Computed values

## MnFeNi6 in Cmmm
DFT (LDA) results
remark: another spin order may be lower
magnetic moment: 9.14 μB/formula unit

## Na2CaSnS4 in I-4
DFT-r2SCAN results
magnetic moment: 0.00 μB/formula unit